Simulation summary

Mg₁₄GaSn (#187), neutral Sn-on-Mg antisite (next to 1 Ga, 10 Mg and 1 Sn), 32-atom cell, μi = μi(pure element) by LDA (remark: doubtful: it includes the strain energy of another functional's geometry) → energy of formation -0.37 eV
MnCr₂TeO₈ (#65), neutral O monovacancy (next to 2 Cr and 1 Te), 24-atom cell, μi = μi(pure element) by r2SCAN+rVV10 (remark: not the ground state) → energy of formation 3.34 eV
K3IrO4 (I4/mmm), neutral O vacancy, O-rich by r2SCAN → energy of formation 1.62 eV
Ti₂PBi (#194), neutral Bi-on-P antisite, 32-atom cell, μi = μi(pure element) by HSE06 (remark: doubtful: it includes the strain energy of another functional's geometry) → energy of formation 3.43 eV
Ca₂Cu₃ZnGa₄ (#115), neutral Ga-on-Cu antisite (4-fold site), 30-atom cell, μi = μi(pure element) by HSE06 (remark: doubtful: it includes the strain energy of another functional's geometry) → energy of formation -0.42 eV
HfCoSi (#62), neutral Hf-on-Co antisite, 24-atom cell, μi = μi(pure element) by r2SCAN+rVV10 (remark: doubtful: it includes the strain energy of another functional's geometry) → energy of formation 2.51 eV
Nb2W2S3Se5 (Pm), neutral W vacancy (next to 2 S and 4 Se), 24-atom cell, from the pure elements by rev-vdW-DF2 (remark: doubtful: it includes the strain energy of another functional's geometry) → energy of formation 3.98 eV
MgCdZn₃O₅ (#8), neutral Cd-on-Zn antisite (site 3 of 3), 30-atom cell, μi = μi(pure element) by LDA (remark: doubtful: it includes the strain energy of another functional's geometry) → energy of formation 0.91 eV
Pt2BiSe3 (R-3m), neutral Bi vacancy, 48-atom cell, from the pure elements by r2SCAN+D3(BJ) → energy of formation 0.10 eV
Hf₃S₅Te (#157), neutral F interstitial defect, 27-atom cell, μi = μi(pure element) by SevenNet-l3i5 (machine-learned potential) (remark: doubtful: it includes the strain energy of another functional's geometry) → energy of formation -2.26 eV
InAlPAs (#160), neutral Al-on-As antisite (next to 3 Al and 1 In), 32-atom cell, μi = μi(pure element) by r2SCAN (remark: doubtful) → energy of formation 3.44 eV
Cd₇HgS₇Se (#160), neutral Se-on-S antisite (site 3 of 7), 48-atom cell, μi = μi(pure element) by r2SCAN+D4 (remark: doubtful: it includes the strain energy of another functional's geometry) → energy of formation 0.21 eV